spin-polarised G0W0@r2SCAN (with r2SCAN+U's spin-orbit coupling added) predicts that MgCrF6 in R-3, No. 148 (start: r²SCAN) has a splitting of the conduction edge between the spins by G0W0 from r2SCAN with spin-orbit coupling of 1.34 eV and a margin from the conduction edge up to the lowest empty d level by G0W0 from r2SCAN with spin-orbit coupling of 0.00 eV.
spin-polarised G0W0@r2SCAN (with r2SCAN+U's spin-orbit coupling added) predicts that CrRuP in Pnma, No. 62 (start: r²SCAN) has a splitting of the conduction edge between the spins by G0W0 from r2SCAN with spin-orbit coupling of 0.00 eV and a margin from the conduction edge up to the lowest empty d level by G0W0 from r2SCAN with spin-orbit coupling of 0.00 eV.